Simulation summary

orthorhombic SrYPdSe₃ (Cmcm); DFT-r2SCAN; E_above_hull 92 meV per atom; cohesive energy 4.63 eV/atom; DOS at the Fermi level 0.64 per eV per atom; band-structure Sommerfeld coefficient γ_band 9.06 mJ/(mol K²); mass per unit volume 5.81 g/cm3
orthorhombic Ni₅Si₂ (Cccm); DFT-r2SCAN; E_above_hull 45 meV per atom; cohesive energy 5.09 eV/atom; DOS at the Fermi level 0.49 per eV per atom; band-structure Sommerfeld coefficient γ_band 8.12 mJ/(mol K²); mass per unit volume 7.66 g/cm3; vs lab value: Ni5Si2 (hexagonal, P321): density = 7.58 g/cm³
Nb4AlC2S (P-6m2); DFT-r2SCAN; E_above_hull 30 meV per atom; cohesive energy 6.69 eV/atom; DOS at the Fermi level 0.29 per eV per atom; band-structure Sommerfeld coefficient γ_band 5.44 mJ/(mol K²); mass per unit volume 6.65 g/cm3
monoclinic MgGa₄O₇ (C2/c); DFT-r2SCAN; vibrational entropy at 50 K 13 J/(mol K); vibrational entropy at 100 K 53 J/(mol K); vibrational entropy at 200 K 142 J/(mol K); vibrational entropy at 298 K 220 J/(mol K); vibrational entropy at 600 K 394 J/(mol K); vibrational entropy at 1000 K 538 J/(mol K)
Zn3CoAl8O16 (P-4m2); r2SCAN+U; vibrational entropy at 50 K 8 J/(mol K); vibrational entropy at 100 K 53 J/(mol K); vibrational entropy at 200 K 202 J/(mol K); vibrational entropy at 298 K 361 J/(mol K); vibrational entropy at 600 K 753 J/(mol K); vibrational entropy at 1000 K 1086 J/(mol K)
monoclinic Ta₁₀ZrV (C2/m); PBEsol+DMFT; Sommerfeld coefficient γ 51.47 mJ/(mol K²)
tetragonal Ti₃Cu₄In (P4/mmm); DFT-r2SCAN; E_above_hull 92 meV per atom; cohesive energy 4.10 eV/atom; DOS at the Fermi level 0.56 per eV per atom; band-structure Sommerfeld coefficient γ_band 10.48 mJ/(mol K²); mass per unit volume 7.24 g/cm3
rhombohedral PuZnAsO (R3̄m); DFT-r2SCAN; E_above_hull 0.0 meV per atom; cohesive energy 4.44 eV/atom; DOS at the Fermi level 0.10 per eV per atom; band-structure Sommerfeld coefficient γ_band 0.96 mJ/(mol K²); mass per unit volume 9.06 g/cm3; spin-orbit-corrected formation energy per atom -1.808 eV/atom
Sr4LaAg5 (P4/mmm); DFT-r2SCAN; E_above_hull 47 meV per atom; cohesive energy 2.78 eV/atom; DOS at the Fermi level 0.88 per eV per atom; band-structure Sommerfeld coefficient γ_band 20.7 mJ/(mol K²); mass per unit volume 5.84 g/cm3
ScAu8 (I4/mmm); DFT-r2SCAN; E_above_hull 50 meV per atom; cohesive energy 3.76 eV/atom; DOS at the Fermi level 0.39 per eV per atom; band-structure Sommerfeld coefficient γ_band 8.37 mJ/(mol K²); mass per unit volume 16.81 g/cm3; spin-orbit-corrected formation energy per atom -0.279 eV/atom
tetragonal ZrTi₂Ru₃ (P4/mmm); DFT-r2SCAN; E_above_hull 38 meV per atom; cohesive energy 6.42 eV/atom; DOS at the Fermi level 0.24 per eV per atom; band-structure Sommerfeld coefficient γ_band 3.36 mJ/(mol K²); mass per unit volume 8.82 g/cm3
NbV7Mo4 (P-1); DFT-r2SCAN; E_above_hull 53 meV per atom; cohesive energy 5.20 eV/atom; DOS at the Fermi level 1.15 per eV per atom; band-structure Sommerfeld coefficient γ_band 32.4 mJ/(mol K²); mass per unit volume 8.00 g/cm3
TiCu2Ag6 (Immm); PBEsol+DMFT; Sommerfeld coefficient γ 28.557 mJ/(mol K²)
triclinic Sr₂MgAlN₃ (P1̄); PET-MAD, harmonic, on a structure that the potential relaxed and DFT didn't; upper edge divided by lower edge of the lowest-frequency gap in the phonon spectrum computed with a machine-learning force field (1 without a gap) 1.05; zero-point energy from a machine-learned potential 63.0 meV per atom; vibrational entropy at 298 K by a learned potential 144.9 J/(mol K)
monoclinic NbPt₇ (C2/m); DFT-r2SCAN; E_above_hull 32 meV per atom; cohesive energy 6.19 eV/atom; DOS at the Fermi level 0.70 per eV per atom; band-structure Sommerfeld coefficient γ_band 13.12 mJ/(mol K²); mass per unit volume 19.57 g/cm3; spin-orbit-corrected formation energy per atom -0.391 eV/atom
orthorhombic Ca₃Au₉Si₂ (Pnnm); DFT-r2SCAN; E_above_hull 0.0 meV per atom; cohesive energy 3.91 eV/atom; DOS at the Fermi level 0.33 per eV per atom; band-structure Sommerfeld coefficient γ_band 10.9 mJ/(mol K²); mass per unit volume 11.62 g/cm3; spin-orbit-corrected formation energy per atom -0.604 eV/atom
monoclinic ZnNiGaO₄ (C2/c); r2SCAN+U; heat capacity at constant volume (50 K) 12.6 J/(mol K); heat capacity at constant volume (100 K) 44.8 J/(mol K); heat capacity at constant volume (200 K) 99.4 J/(mol K); heat capacity at constant volume (298 K) 130.2 J/(mol K); heat capacity at constant volume (600 K) 161.0 J/(mol K); heat capacity at constant volume (1000 K) 169.4 J/(mol K)
Ti3Nb (Amm2), (010) surface, 7.9 Å film; PBEsol+DMFT; Sommerfeld coefficient γ 15.980 mJ/(mol K²)
rhombohedral Ba₂Ag₂Zn₁₅ (R3̄m); DFT-r2SCAN; E_above_hull 72 meV per atom; cohesive energy 1.83 eV/atom; DOS at the Fermi level 0.39 per eV per atom; band-structure Sommerfeld coefficient γ_band 17.5 mJ/(mol K²); mass per unit volume 7.23 g/cm3
CoSn2 (I4/mcm); DFT-r2SCAN; E_above_hull 112 meV per atom; cohesive energy 3.64 eV/atom; DOS at the Fermi level 0.29 per eV per atom; band-structure Sommerfeld coefficient γ_band 2.07 mJ/(mol K²); mass per unit volume 9.04 g/cm3; spin-orbit-corrected formation energy per atom 0.116 eV/atom
NiPtCu6 (P4/mmm); DFT-r2SCAN; E_above_hull 30 meV per atom; cohesive energy 4.27 eV/atom; DOS at the Fermi level 0.46 per eV per atom; band-structure Sommerfeld coefficient γ_band 8.72 mJ/(mol K²); mass per unit volume 11.14 g/cm3; spin-orbit-corrected formation energy per atom -0.050 eV/atom
3R-niobium disulphide (NbS2) (R3m); PBEsol+DMFT; Sommerfeld coefficient γ 7.413 mJ/(mol K²); vs lab value: NbS2 (phase not stated): Sommerfeld coefficient = 10.71 mJ/(mol K²)
tetragonal Mg₂Pd₂Bi (P4/mbm); DFT-r2SCAN; E_above_hull 107 meV per atom; cohesive energy 3.26 eV/atom; DOS at the Fermi level 0.37 per eV per atom; band-structure Sommerfeld coefficient γ_band 4.30 mJ/(mol K²); mass per unit volume 8.31 g/cm3; spin-orbit-corrected formation energy per atom -0.453 eV/atom
tetragonal La₂Cu₂O₂TeS (P4mm); DFT-r2SCAN; heat capacity at constant volume (50 K) 68.0 J/(mol K); heat capacity at constant volume (100 K) 121.6 J/(mol K); heat capacity at constant volume (200 K) 166.4 J/(mol K); heat capacity at constant volume (298 K) 182.4 J/(mol K); heat capacity at constant volume (600 K) 194.4 J/(mol K); heat capacity at constant volume (1000 K) 197.6 J/(mol K)